{"compound": "TiTaCN", "space_group": "P4/mmm", "method": "DFT-PBE", "formation energy [eV per atom]": -1.07}
{"compound": "NaW2O6F", "space_group": "Imma", "method": "DFT (r2SCAN)", "formation energy [eV per atom]": -2.29}
{"compound": "SrCu2Sb2", "space_group": "P-3m1", "method": "PBE+D3(BJ)", "remark": "doubtful: it includes the strain energy of another functional's geometry", "formation energy [eV per atom]": -0.23}
{"compound": "Na2PtF6", "space_group": "P321", "method": "DFT (r2SCAN)", "formation energy [eV per atom]": -2.31}
{"compound": "PbDyCuS3", "space_group": "Pnma", "method": "DFT (r2SCAN)", "formation energy [eV per atom]": -1.31}
{"compound": "RbSeO2F", "space_group": "Pc", "method": "DFT (r2SCAN)", "formation energy [eV per atom]": -1.65}
{"compound": "LiAgPo", "space_group": "F-43m", "method": "r2SCAN+rVV10", "formation energy [eV per atom]": -0.42}
{"compound": "ordered GaSn0.5Si0.5S3", "space_group": "P1", "method": "DFT-PBEsol", "formation energy [eV per atom]": -0.63}
{"compound": "ordered KScSe1.5S0.5", "space_group": "P21/m", "method": "r2SCAN+rVV10", "formation energy [eV per atom]": -1.93}
{"compound": "Hf5Al3", "space_group": "I4/mcm", "method": "DFT-PBEsol", "formation energy [eV per atom]": -0.29}
{"compound": "SrLaBi", "space_group": "Imm2", "method": "r2SCAN+rVV10", "remark": "doubtful: it includes the strain energy of another functional's geometry", "formation energy [eV per atom]": -0.81}
{"compound": "Gd2NiRh", "space_group": "Fm-3m", "method": "DFT (r2SCAN)", "formation energy [eV per atom]": -0.51}